First-principles data

crystal	symmetry	method	result
Pb5La8Sb	I-4, #82	r²SCAN+rVV10	volume of the conventional unit cell 950.6 Å³; number of atoms in the cell 28; volume per atom 33.95 Å³
cubic TaN	-	optB88-vdW	volume of the conventional unit cell (8 atoms) 86.24 Å³
AgPt	P-6m2, #187	PBEsol	volume of the conventional unit cell 31.33 Å³; number of formula units Z 1; volume per atom 15.67 Å³
Hf4PtS10	C2/m	r²SCAN+D3(BJ)	volume of the conventional unit cell 651.9 Å³; number of atoms in the cell 30